Simulation summary

| crystal | theory | remark | thermopower at 300 K [μV/K] |
|---|---|---|---|
| Zr$_{0.53}$Hf$_{0.34}$P$_{0.13}$ amorphous alloy | r2SCAN meta-GGA | a learned potential made the glass; some cells are partly ordered; not converged | 2.0 |
| a-W$_{0.52}$B$_{0.4}$Hf$_{0.08}$ | r2SCAN meta-GGA | a learned potential made the glass; not converged | -4.3 |
| Zr$_{0.5}$Nb$_{0.29}$Ta$_{0.21}$ amorphous alloy | r2SCAN meta-GGA | a learned potential made the glass; some cells are partly ordered; not converged | 3.0 |